Simulation summary

r²SCAN predicts that a randomly mixed alloy of Sr4Hf0.286Ti2.714O10 in I4/mmm has a mixing energy of 2.9 meV/atom, an interaction parameter of 0.189 eV per shared site, a density of 5.28 g/cm³ and a volume above Vegard's law of 0.1 %.

r²SCAN+rVV10 gives a randomly mixed alloy of (BixAs1−x)2Te3 (x = 0.1) in R-3m a mixing energy of 3.9 meV/atom, an interaction parameter of 0.108 eV per shared site, a density of 6.27 g/cm³ and a volume above Vegard's law of 2.3 %.

r²SCAN+rVV10 gives a randomly mixed alloy of BxSb1−xN (x = 0.929) in P21/m (remark: The cell didn't keep the structure that is given, since its atoms moved up to 1.6 Å from their sites, the atoms of one kind of site moved 0.34 Å together and it was strained by 21%, so its values are those of a distorted form) a mixing energy of 26.4 meV/atom, an interaction parameter of 0.797 eV per shared site, a density of 2.46 g/cm³ and a volume above Vegard's law of 24.4 %.

r²SCAN predicts that a randomly mixed alloy of AgInxSc1−xO2 (x = 0.5) in R-3m has a mixing energy of 15.6 meV/atom, an interaction parameter of 0.250 eV per shared site, a density of 6.38 g/cm³ and a volume above Vegard's law of 0.2 %.

r²SCAN gives a random alloy of Zr5Pt2.25Sb0.75 in P63/mcm a mixing energy of 16.2 meV/atom, an interaction parameter of 0.231 eV per shared site, a net spin moment of 0.00 μB/atom, a density of 9.93 g/cm³ and a volume above Vegard's law of 0.3 %.

r²SCAN predicts that a randomly mixed alloy of (BaxSr1−x)2SiO4 (x = 0.375) in Pnma has a mixing energy of 10.2 meV/atom, an interaction parameter of 0.153 eV per shared site, a density of 4.88 g/cm³ and a volume above Vegard's law of 1.0 %.

r²SCAN predicts that a randomly mixed alloy of CoxGa1−xPt3 (x = 0.25) in Pm-3m has a mixing energy of 14.3 meV/atom, an interaction parameter of 0.305 eV per shared site, a net spin moment of 0.21 μB/atom, a density of 18.25 g/cm³ and a volume above Vegard's law of 0.1 %.

r²SCAN+rVV10 predicts that a randomly mixed alloy of Mo(S1−xOx)2 (x = 0.2565) in R3m has a mixing energy of 46.1 meV/atom, an interaction parameter of 0.362 eV per shared site, a density of 4.97 g/cm³ and a volume above Vegard's law of 5.3 %.

r²SCAN predicts that a randomly mixed alloy of Co2MnGa0.75Sb0.25 in Fm-3m has a mixing energy of -3.8 meV/atom, an interaction parameter of -0.081 eV per shared site, a net spin moment of 1.19 μB/atom, a density of 8.92 g/cm³ and a volume above Vegard's law of 0.0 %.

r²SCAN+rVV10 gives a randomly mixed alloy of HgSe1−xTex (x = 0.262) in P3221 a mixing energy of 8.1 meV/atom, an interaction parameter of 0.084 eV per shared site, a density of 8.84 g/cm³ and a volume above Vegard's law of 0.6 %.